Calculated properties

Calculations on rhombohedral elemental bismuth (space group R-3m) with r2SCAN+rVV10 yield a formation energy from the elements of 0.00 eV per atom.